Hf₂TiAuN (P4/mmm) / DFT-r2SCAN / unit cell volume (Z = 1): 79.70 Å³
Hf₄InGa (C2/m) / DFT-r2SCAN / unit cell volume: 248.5 Å³ / number of formula units Z: 2
C₁₆H₃₆Ag₂N₄O₅ (C2) / r2SCAN+rVV10 / volume of the unit cell (126 atoms): 1074 Å³ / volume per atom: 8.520 Å³
CaY2SnO6 (R3) / DFT-PBEsol / unit cell volume (hexagonal axes): 412.0 Å³ / number of formula units Z: 3 / volume per atom: 13.73 Å³
Sn₂PtS₆ (C2/m) / SevenNet-0+D3(BJ) (machine-learned potential) / unit-cell volume: 371.8 Å³ / number of formula units Z: 2
wurtzite zinc telluride (P6₃mc) / PET-OMAD-S (machine-learned potential) / unit cell volume (Z = 2): 112.1 Å³
GeHfO₄ (C222₁) / SevenNet-l3i5 (machine-learned potential) / cell volume (24 atoms): 614.5 Å³
BaCo4RuO7 (Cc) / r2SCAN+U / cell volume (52 atoms): 645.3 Å³